Compound; Space group; Functional; Remark; Result
PdPtTa2; Cmmm; r²SCAN; -; cell volume (Z = 2) 128.7 Å³
Al3NAs2; I-4m2; PBEsol; -; conventional cell volume (Z = 2) 212.4 Å³
InPd; C2/m; PBEsol; -; unit-cell volume (20 atoms) 365.9 Å³
Ga7IrCa2; P-4m2; r²SCAN; -; conventional cell volume (10 atoms) 188.9 Å³
InB3N3P; R3m; LDA; -; unit cell volume (hexagonal axes, Z = 3) 224.3 Å³
Ta2CuBa3O9; C2/m; r2SCAN+U; -; "unit cell volume 412.5 Å³; number of atoms in the cell 30"
K2NiF6 (dipotassium hexafluoronickelate); Fm-3m; CHGNet 0.3.0 (machine-learned potential); -; "unit cell volume 553.3 Å³; number of formula units Z 4"
Al2Fe5; R-3m; EAM (force field); -; "unit cell volume (hexagonal axes, Z = 3) 265.0 Å³; volume per atom 12.62 Å³"
LiTi2O3; Immm; r²SCAN; -; "volume of the conventional unit cell (Z = 2) 108.2 Å³; volume per atom 9.020 Å³"
FeCa2O3; Immm; SevenNet-0 (machine-learned potential); not the ground state; volume of the unit cell (Z = 2) 154.4 Å³
InGeP; R3m; LDA; -; conventional cell volume (hexagonal axes, Z = 3) 194.0 Å³
Ga8Se5S3; P3m1; HSE06+D3; -; "cell volume V 383.5 Å³; number of formula units Z 1; volume per atom 23.97 Å³"
Li3SrAlTe4; P-43m; PBE; -; "unit-cell volume 286.9 Å³; number of formula units Z 1; volume per atom 31.88 Å³"
Cs2Ag8Te3Se3; Pmm2; MACE-MPA-0 (machine-learned potential); -; "cell volume V 454.4 Å³; number of formula units Z 1"
BiAuS2; R-3m; WC; -; "unit cell volume (hexagonal axes) 344.2 Å³; number of atoms in the cell 12"
Zr3Te2S; R32; r²SCAN; -; "cell volume (hexagonal axes) 400.3 Å³; number of atoms in the cell 18; volume per atom 22.24 Å³"
Ga3ZnIr4; P4/mmm; r²SCAN; -; "conventional cell volume 109.6 Å³; number of formula units Z 1; volume per atom 13.70 Å³"
L11 PtPd; -; r²SCAN; -; unit-cell volume (hexagonal axes, 6 atoms) 90.36 Å³
AlGaIn3Sb5; Imm2; MACE-MPA-0+D3(BJ) (machine-learned potential); -; "unit cell volume 644.4 Å³; number of formula units Z 2"
Be2BaP2; P-3m1; r²SCAN; -; "unit cell volume 94.33 Å³; number of formula units Z 1; volume per atom 18.87 Å³"
PdNi3; Fm-3m; r²SCAN; -; "volume of the unit cell 189.5 Å³; number of formula units Z 4; volume per atom 11.84 Å³"
SiI4; Pa-3; vdW-DF-cx; -; "unit cell volume 1627 Å³; number of atoms in the cell 40"
K2Sb2Al2O7; P-3m1; r2SCAN+rVV10; -; unit-cell volume (13 atoms) 218.1 Å³
MgGeO3 (magnesium metagermanate); R3; PET-OMAD-S+D3(BJ) (machine-learned potential); -; "volume of the unit cell (hexagonal axes) 567.0 Å³; number of atoms in the cell 60; volume per atom 9.450 Å³"